Cs2NaPd3Tl4 (R3m); r2SCAN; unit cell volume (hexagonal axes, Z = 3): 946.8 Å³
BaAu2As2 (P21/m); HSE03+SOC; unit cell volume: 229.7 Å³; number of formula units Z: 2; volume per atom: 22.97 Å³
tetragonal HfTiO<sub>4</sub> (#88); r2SCAN; unit cell volume: 254.7 Å³; number of atoms in the cell: 24
tetragonal TiZrC<sub>2</sub> (#123); PET-OMAD-S (machine-learned potential); unit cell volume: 45.65 Å³; number of atoms in the cell: 4; volume per atom: 11.41 Å³
tetragonal NiPdZn<sub>2</sub>As<sub>2</sub> (#115); BEEF-vdW; unit cell volume: 102.3 Å³; number of atoms in the cell: 6
orthorhombic InGaAlP<sub>3</sub> (#44); PET-OMAD-S (machine-learned potential); unit cell volume: 262.7 Å³; number of atoms in the cell: 12
monoclinic CaAu<sub>11</sub>In (#12); r2SCAN; unit cell volume: 505.4 Å³; number of atoms in the cell: 26; volume per atom: 19.44 Å³
Zn2MnGeO6 (R3); r2SCAN+U; unit cell volume (hexagonal axes): 294.6 Å³; number of atoms in the cell: 30
cubic Cu<sub>3</sub>Rh (#221); PBEsol; unit cell volume (Z = 1): 48.00 Å³; volume per atom: 12.00 Å³
hexagonal PbMgSe<sub>2</sub> (#186); r2SCAN; unit cell volume: 256.4 Å³; number of formula units Z: 2; volume per atom: 32.05 Å³
tetragonal Ti<sub>17</sub>Si<sub>7</sub> (#97); r2SCAN; unit cell volume: 756.0 Å³; number of formula units Z: 2
Fe4CoSi (P4/mmm); r2SCAN; unit cell volume (Z = 1): 66.90 Å³
Sc6ZnCd4Si (Amm2); PBEsol; unit cell volume: 478.2 Å³; number of atoms in the cell: 24
tetragonal TiReFeNi (#99); LDA; unit cell volume: 49.18 Å³; number of atoms in the cell: 4; volume per atom: 12.30 Å³
orthorhombic Cr<sub>2</sub>CoRu (#71); r2SCAN; unit cell volume (8 atoms): 102.7 Å³
monoclinic Ba<sub>2</sub>Ga<sub>4</sub>TeSe<sub>7</sub> (#6); PET-OMat-S (machine-learned potential); unit cell volume (14 atoms): 437.2 Å³
monoclinic W<sub>4</sub>B<sub>3</sub> (#12); r2SCAN; unit cell volume: 161.0 Å³; number of formula units Z: 2; volume per atom: 11.50 Å³
cubic CoAl (#198); PBE; unit cell volume (8 atoms): 95.94 Å³
orthorhombic CsPSSe<sub>2</sub> (#71); r2SCAN; unit cell volume (20 atoms): 681.0 Å³
triclinic InVO<sub>4</sub> (#2); r2SCAN; unit cell volume (Z = 2): 136.1 Å³
matlockite-type BiOI; r2SCAN+rVV10; unit cell volume: 147.1 Å³; number of formula units Z: 2
cubic Nb<sub>3</sub>Zn (#221); HSE06; unit cell volume (4 atoms): 67.81 Å³
cubic CdSc<sub>2</sub>Se<sub>4</sub> (#227); r2SCAN+rVV10; unit cell volume: 1416 Å³; number of atoms in the cell: 56
rhombohedral K<sub>3</sub>Cu<sub>3</sub>P<sub>2</sub> (#166); optB86b-vdW; unit cell volume (hexagonal axes): 544.6 Å³; number of formula units Z: 3
trigonal PdCuSnBi (#156); r2SCAN; unit cell volume (4 atoms): 83.05 Å³
monoclinic Sc<sub>3</sub>InGaN<sub>5</sub> (#8); PBE; unit cell volume: 230.2 Å³; number of formula units Z: 2; volume per atom: 11.51 Å³
orthorhombic CsKS<sub>3</sub> (#36); r2SCAN+rVV10; unit cell volume (20 atoms): 614.4 Å³
orthorhombic Ag<sub>2</sub>SbTe<sub>3</sub> (#71); r2SCAN+rVV10; unit cell volume: 317.0 Å³; number of formula units Z: 2
trigonal CdHgTe<sub>2</sub> (#156); PET-OMAD-S (machine-learned potential); unit cell volume (4 atoms): 137.7 Å³; volume per atom: 34.44 Å³
As14Te13S8 (R-3); r2SCAN+rVV10; unit cell volume (hexagonal axes): 2729 Å³; number of formula units Z: 3; volume per atom: 25.99 Å³
Y7ScIn4N12 (I4/mmm); PBEsol; unit cell volume (Z = 2): 651.0 Å³
Ir2Bi2SeS (P21); PET-MAD-S 1.6 (machine-learned potential); unit cell volume (12 atoms): 246.8 Å³